Simulation summary

| crystal | space group | method | bulk elastic modulus [GPa] |
|---|---|---|---|
| BaCoO5Sm2 | Immm | r2SCAN+U | 136 |
| Ca2GaGe | Amm2 | r2SCAN meta-GGA | 47 |
| GePd3Si2Ti3 | Imm2 | SevenNet-0 (machine-learned potential) | 131 |
| Li2B4O7 | I41cd | r2SCAN, Reuss's bound, as under hydrostatic pressure | 38 |
| AuInI4 | P21/m | r2SCAN+rVV10 | 9 |
| AsCaZn | C2/m | PBEsol+D3 | 64 |
| As2B2In2PSb | Pm | DFT (PBEsol) | 75 |
| IrO8Pt3 | P63mc | r2SCAN meta-GGA | 148 |